Computed values

| Crystal | Symmetry | Functional | Remark | Magnetic moment per formula unit [μB] |
|---|---|---|---|---|
| ZnMnO2 | P41212 | r2SCAN+U | - | 0.00 |
| Cs2InNiF6 | Fm-3m | r²SCAN | another spin order may be lower | 1.02 |
| Zr2B | Cmcm | r²SCAN | - | 0.00 |
| MoHf2O6 | P-1 | r2SCAN+U | the magnetic order is undecided | 2.00 |